Computed values

Ho2Au2Sn (space group P4_2/mnm), (100) surface, terminated by a half-occupied layer of Sn over 2 Au by r²SCAN → γ_surf 1.13 J m-2
ZrNi5B2 (space group Immm), (100) surface, 6.7 Å film by HSE03 (remark: doubtful: it includes the strain energy of another functional's geometry) → γ_surf 2.43 J m-2
FeNi5Ga2 (space group I4/mmm), (100) surface, 9.2 Å film by HSE (remark: doubtful: it includes the strain energy of another functional's geometry) → γ_surf 1.56 J m-2
NaCl-type BaO, (100) surface by r²SCAN → γ_surf 0.39 J m-2
PdP2O6 (space group Pmna), (001) surface, terminated by a half-occupied layer of O over 2 O and PdP2 by r²SCAN → γ_surf 1.09 J m-2
Pd3S4 (space group Fd-3m), (110) surface by r²SCAN → γ_surf 0.76 J m-2
Zr3Ti2Ag (space group P4/mmm), (110) surface, 4.3 Å film by GGA-PBEsol → γ_surf 1.57 J m-2
Mn (space group R-3m), (0001) surface, 9.9 Å film by PET-OMat-S (machine-learned potential) → γ_surf 2.56 J m-2
Bi2In2Te5 (space group P-3m1), (10-10) surface, terminated by BiTe2 over In2Te by r2SCAN+rVV10 → γ_surf 0.41 J m-2
TmNi2RuBe2 (space group Cmmm), (131) surface, no spin by r²SCAN → γ_surf 2.26 J m-2
CdGaAlTe4 (space group I-4), (110) surface by r²SCAN (remark: may be polar) → γ_surf 0.45 J m-2
ZrRuZn4 (space group F-43m), (110) surface by r²SCAN → γ_surf 1.85 J m-2
Rh3Ga2Al2 (space group R-3m), (0001) surface, 6.7 Å film by PET-OMat-S (machine-learned potential) → γ_surf 1.02 J m-2
Zr5Sn2C3 (space group R-3m), (01-12) surface by r²SCAN → γ_surf 1.69 J m-2
Mn7SiO16 (space group Cmmm), (100) surface by r2SCAN+U (remark: may be polar) → γ_surf 1.29 J m-2
Cu2CdSnTe2S2 (space group C2), (100) surface by r²SCAN (remark: may be polar) → γ_surf 0.72 J m-2
Ca3Sn2GeTe6 (space group P-3m1), (01-11) surface by r2SCAN+rVV10 (remark: perhaps lowered by a distortion) → γ_surf 0.46 J m-2
ordered Hf0.5Zr0.5N (space group P6_3/mmc), (0001) surface, terminated by a half-occupied layer of Zr over N by r²SCAN → γ_surf 3.04 J m-2
NaFeO2 (space group P2_13), (110) surface by r²SCAN → γ_surf 0.85 J m-2
ordered In0.2Ga0.8Sb (space group I-4), (100) surface, 4.9 Å film by r²SCAN → γ_surf 0.82 J m-2
GaAl31Sb16P16 (space group C2), (11-1) surface by r²SCAN → γ_surf 0.79 J m-2
Pt2HfSi (space group Cmcm), (112) surface, terminated by PtSi over PtHf by r²SCAN → γ_surf 1.66 J m-2
CaNiGa4 (space group Cmcm), (100) surface, terminated by CaNiGa4 over CaNiGa4 by r²SCAN → γ_surf 1.06 J m-2
Hf7Pd35Te12 (space group C2/m), (010) surface by r²SCAN → γ_surf 0.07 J m-2
Ba4Bi3 (space group I-43d), (100) surface, terminated by a half-occupied layer of Bi over 2 Ba by r2SCAN+rVV10 → γ_surf 0.51 J m-2
γ-TeO2 (space group P212121), (100) surface, 8.6 Å film by HSE → γ_surf 0.47 J m-2
Ac2SnTe (space group I4_1/amd), (100) surface by r2SCAN+rVV10 → γ_surf 0.63 J m-2
Li5Ag3Sn4O12 (space group C2/m), (001) surface by r2SCAN+rVV10 (remark: may be polar) → γ_surf 2.09 J m-2
LiNb2O5 (space group Cmcm), (100) surface by r²SCAN → γ_surf 0.84 J m-2
Zr8Tc (space group C2/m), (100) surface by r²SCAN → γ_surf 1.60 J m-2
Ca6Cu2Sn7 (space group C2/m), (100) surface, terminated by Ca over Sn by r²SCAN → γ_surf 0.77 J m-2
SrMg8Hg16Cd7S32 (space group I-42m), (114) surface by r²SCAN (remark: perhaps lowered by a distortion) → γ_surf 0.43 J m-2